DFT results

Zr$_7$I$_6$Br$_8$ (R3, no. 146) by r2SCAN => conventional cell volume (hexagonal axes, Z = 3) 1862 Å³